| Formula | Space group | Theory | Remark | Highest zone-center phonon frequency [cm-1] |
|---|---|---|---|---|
| Cs1 Gd4 Rb3 Te8 | R-3m | GGA-PBEsol | without LO-TO splitting | 142 |